Simulation summary

α-cobalt dicyanamide by r2SCAN => mean combined spin moment of each Co atom and the polarization it induces 3 μ_B
MnKAs (No. 129) by r2SCAN => mean combined spin moment of each Mn atom and the polarization it induces 4.63 μ_B